DFT results

AlN, B substituting for Al complexed with Sc substituting for Al (BAl–ScAl) | r2SCAN | minimum energy found with respect to the nearest pair for charge 0 and defect–defect distance 4.37 Å: 0.13 eV
baddeleyite-type HfO₂, Sc substituting for Hf complexed with Sn substituting for Hf (ScHf–SnHf) | r2SCAN | minimum energy found with respect to the nearest pair for charge -1 and defect–defect distance 4.54 Å: 0.02 eV
InP, Mg substituting for In complexed with Se substituting for P (MgIn–SeP) | r2SCAN | minimum energy found with respect to the nearest pair for charge 0 and defect–defect distance 4.9 Å: 0.29 eV
zincblende SiGe in No. 216, C substituting for Si complexed with P substituting for Si (CSi–PSi), ordered mixed crystal | r2SCAN (remark: C_Si–P_Si(+1) can rearrange into a lower defect) | minimum energy found with respect to the nearest pair for charge +1 and defect–defect distance 5.55 Å: -0.01 eV